Calculated properties

r2SCAN+D3(BJ) run on ZnGa2GeO6 in P-3m1 (remark: doubtful) finished: lattice thermal conductivity κL along c at 300 K = 1.861 W/(m·K)